DFT results

## Cs<sub>2</sub>PoI<sub>6</sub> (No. 225)
r2SCAN+rVV10 results
unit-cell volume: 1637 Å³
number of atoms in the cell: 36

## CaZr<sub>2</sub>Ag<sub>2</sub> (No. 139)
HISS results
unit-cell volume (10 atoms): 246.7 Å³
volume per atom: 24.67 Å³

## Sr<sub>2</sub>CaNi<sub>9</sub> (No. 166)
r²SCAN results
unit-cell volume (hexagonal axes): 539.6 Å³
number of formula units Z: 3

## Li<sub>2</sub>SiS<sub>3</sub> (No. 9)
r2SCAN+D3(BJ) results
unit-cell volume (Z = 4): 457.8 Å³

## NiMnV4O12 (C2)
r2SCAN+U results
unit-cell volume: 487.8 Å³
number of atoms in the cell: 36

## B19 TiPt (Pmma)
HISS results
unit-cell volume: 60.59 Å³
number of atoms in the cell: 4

## Ta<sub>2</sub>NbAl<sub>2</sub> (No. 127)
PET-MAD-S 1.6 (machine-learned potential) results
unit-cell volume (10 atoms): 168.9 Å³
volume per atom: 16.89 Å³

## TiTaAl<sub>6</sub> (No. 12)
PBEsol results
unit-cell volume (Z = 2): 249.9 Å³
volume per atom: 15.62 Å³